Simulation summary

With PET-OMat-S (machine-learned potential), we obtain for ordered In0.3Ga0.3Al0.4P0.6As0.4 (Cm) a min. optical phonon freq. at Γ (imag. as negative) of 39.48 cm⁻¹.
With r²SCAN, we obtain for Rb2NaTa3O9 (P-3m1) (on the lattice of K2NaTa3O9) a min. optical phonon freq. at Γ (imag. as negative) of -26.21 cm⁻¹, an average high-frequency dielectric constant of 4.959, a direction-averaged n(0) of 2.227 and a linear birefringence (e-ray index minus o-ray index) of -0.003.